* MgFeAl6Si2O12(BO3)2 [Pmc2_1]: r2SCAN+U energy above the convex hull 0.0 meV per atom, mass per unit volume 3.07 g/cm³
* Cs2KTbCl6 [Fm-3m]: r2SCAN+rVV10 rigidity modulus 9.4 GPa, modulus of elasticity in tension 24.6 GPa, Poisson's ratio 0.31, mass per unit volume 3.29 g/cm³, modulus of hydrostatic compression 21.1 GPa, Ranganathan–Ostoja-Starzewski anisotropy index 4.0
* Ti2VIr2CuAl2 [P-4m2]: r2SCAN + spin-orbit coupling net spin magnetization 0.22 T
* CuAlSeS [I2_12_12_1]: r2SCAN κ_L along a at 300 K (BTE, r2SCAN) 5.19 W/(m·K), b-axis lattice thermal conductivity at 300 K from the Boltzmann transport equation with r2SCAN 5.00 W/(m·K), lattice thermal conductivity along the c axis at 300 K (BTE, r2SCAN) 5.11 W/(m·K), phonon MFP at 50% of cumulative κ_L at 300 K from the Boltzmann transport equation with r2SCAN 144.5 nm, κ_L (avg., isotopically pure, 300 K, r2SCAN-BTE) 5.13 W/(m·K), relative weight of four-phonon processes in the scattering of heat-conducting phonons at 300 K (r2SCAN Boltzmann transport) 13.8 %
* AcCrO4 [I4_1/amd]: r2SCAN+U mean Bader basin volume V_Bader of Cr 7.9 Å^3, mean Bader basin volume V_Bader of Ac 21.0 Å^3, mean Bader basin volume V_Bader of O 16.9 Å^3
* Hf3ZrPt4 [Pm]: r2SCAN mean Bader basin volume V_Bader of Hf 13.3 Å^3, mean Bader basin volume V_Bader of Zr 13.3 Å^3, mean Bader basin volume V_Bader of Pt 24.2 Å^3
* PtAlCrO6 [P4_2nm]: r2SCAN Fermi-level DOS projected onto Pt 5d orbitals (per eV per Pt atom) 0.10, Fermi-level DOS projected onto Al 3p orbitals (per eV per Al atom) 0.004, Fermi-level DOS projected onto Cr 3d orbitals (per eV per Cr atom) 0.26, Fermi-level DOS projected onto O 2p orbitals (per eV per O atom) 0.069
* Ga8As7P [F-43m]: derived from HSE06, and from the study of doping limits (r2SCAN, against HSE06's band edges) energy difference between the n-type and p-type doping limits 2.45 eV